Compound  Space group  Method  Result
Fe3 Ta4 V1  Pmmm, No. 47  r²SCAN  volume of the unit cell 116.7 Å³; number of atoms in the cell 8; volume per atom 14.59 Å³
In1 Sb2 Se4 Te2 Tl3  P-3m1, No. 164  r²SCAN  unit cell volume 360.2 Å³; number of atoms in the cell 12; volume per atom 30.02 Å³
bayerite H3AlO3  -  PBE+D3(BJ)  cell volume V (Z = 4) 201.5 Å³; volume per atom 7.195 Å³
Ni1 Pd1 Si2  P2_1/m, No. 11  PBE  conventional cell volume (Z = 2) 109.5 Å³
otavite (cadmium carbonate)  -  MS2  unit cell volume (hexagonal axes) 345.3 Å³; number of formula units Z 6
Y2Zn17  R-3m  PET-OMat-S (machine-learned potential)  unit cell volume (hexagonal axes, Z = 3) 918.6 Å³
Sc4SnC2Sb  P-6m2  HSE06  unit-cell volume (Z = 1) 144.0 Å³
SnSiC2  R3m  PBEsol  unit cell volume (hexagonal axes, 12 atoms) 156.6 Å³
B6 Hf2 V1  P6/mmm, No. 191  r²SCAN-L  unit cell volume 83.52 Å³; number of formula units Z 1
In3 Li2 Na1 S3 Se3  P31m, No. 157  r²SCAN+rVV10  cell volume 250.6 Å³; number of atoms in the cell 12; volume per atom 20.88 Å³
iridium monoboride  P-6m2, No. 187  r²SCAN+SOC  cell volume (2 atoms) 21.51 Å³; volume per atom 10.76 Å³
Heusler Co2TiSn  -  PBEsol  volume of the conventional unit cell (Z = 4) 216.6 Å³; volume per atom 13.54 Å³
Cu  Fm-3m  LDA  cell volume V (4 atoms) 44.40 Å³; volume per atom 11.10 Å³
Al2 Ge1 Mg1 N4  I-42m, No. 121  PBEsol  unit cell volume (16 atoms) 177.5 Å³
Ga4BPAs4  Imm2  BLYP  cell volume V (20 atoms) 451.2 Å³
H4 Rb2 Zn1  I4/mmm, No. 139  LDA  cell volume (Z = 2) 205.4 Å³; volume per atom 14.67 Å³
Ge3 Si1 Ti4  P2_1/m, No. 11  r²SCAN  unit cell volume 250.1 Å³; number of formula units Z 2
Al1 Mo1 Ni1 W1  F-43m, No. 216  HISS  volume of the unit cell (Z = 4) 223.8 Å³
fcc elemental silver  -  optB88-vdW  unit cell volume (4 atoms) 70.64 Å³
Ir2 O1 S3  P1, No. 1  r²SCAN+rVV10  volume of the unit cell (Z = 13) 1165 Å³
RbYI4  C2/c  r²SCAN+rVV10  volume of the conventional unit cell (24 atoms) 1326 Å³
lutetium tantalate  P-4m2, No. 115  PBE  unit cell volume (6 atoms) 68.89 Å³
Au3Cd  P63/mmc  r²SCAN  volume of the unit cell (8 atoms) 144.1 Å³
Ga1 Re1 Si1  P4/nmm, No. 129  r²SCAN  unit-cell volume (6 atoms) 81.60 Å³; volume per atom 13.60 Å³